{"formula": "B1 strontium selenide", "xc": "DFT-r2SCAN", "Tm [K]": 2468, "lab value": "melting point 1873 K (phase diagram)"}
{"formula": "D022 tantalum trialuminide", "xc": "DFT-PBE", "shear elastic modulus [GPa]": 103, "modulus of elasticity in tension [GPa]": 245}
{"formula": "Ba5MoSi2O12", "sg": "No. 5", "xc": "DFT-r2SCAN", "ρ_calc [g/cm^3]": 4.72, "decomposition energy (negative if stable) [meV atom⁻¹]": 74, "cohesive energy (E_coh) [eV per atom]": 6.00}
{"formula": "MgAgGe", "sg": "No. 129", "xc": "DFT-PBEsol", "net magnetization [μ_B/atom]": 0.00}
{"formula": "full-Heusler LuNi2Sn", "xc": "DFT-r2SCAN", "formation energy per atom [eV per atom]": -0.47}
{"formula": "In3NbS2", "sg": "No. 187", "xc": "rev-vdW-DF2", "formation energy per atom [eV per atom]": -0.64}
{"formula": "Na2ZnS2", "sg": "No. 122", "xc": "r2SCAN+rVV10", "V/N [Å^3/atom]": 19.9}
{"formula": "nickeline (nickel arsenide)", "sg": "No. 194", "case": "+2% isotropic strain within the (0001) plane", "xc": "DFT (LDA)", "mean density of states in a window of roughly ±0.2 eV centred on EF [states/eV per atom]": 0.599, "mean Fermi velocity ⟨vF⟩ [10⁵ m/s]": 5.249, "energy relative to the unstrained structure [meV atom⁻¹]": 8.203, "⟨σ∥⟩ (tension positive) [GPa]": 4.845}
{"formula": "KNa2Au3As2", "sg": "No. 166", "xc": "DFT-r2SCAN", "V/N [Å^3/atom]": 24.0}
{"formula": "ScAlN2", "sg": "No. 123", "case": "under uniaxial strain of +2.4% in the [110] direction", "xc": "DFT-PBEsol", "electron effective mass [mₑ]": 0.22}
{"formula": "lithium calcium germanate (Li2CaGeO4)", "sg": "No. 121", "case": "+4.5% (001) biaxial strain, out-of-plane dimension fixed", "xc": "PET-OMat-S (machine-learned potential)", "energy relative to the unstrained structure [meV atom⁻¹]": 30.56, "⟨σ∥⟩ (tension positive) [GPa]": 8.639}
{"formula": "ThSnTe", "sg": "No. 139", "xc": "DFT-PBE", "net magnetization [μ_B/atom]": 0.00}